When AgLa4 in I4/m, tetragonal is calculated with r²SCAN, the zz component of the La electric-field-gradient tensor in its principal axis system is 7.48 ×10²¹ V/m², the La quadrupolar coupling magnitude is 37.2 MHz and the highest La NQR frequency is 7.96 MHz. When Sr6Ge2ON in Fm-3m is calculated with r2SCAN+rVV10, the zz component of the Sr electric-field-gradient tensor in its principal axis system is -15.0 ×10²¹ V/m², the (Vxx − Vyy)/Vzz at the Sr site is 0.00, the Sr quadrupolar coupling magnitude is 111 MHz, the highest Sr NQR frequency is 18.5 MHz, the zz component of the Ge electric-field-gradient tensor in its principal axis system is 0.00 ×10²¹ V/m² and the zz component of the O electric-field-gradient tensor in its principal axis system is 0.00 ×10²¹ V/m².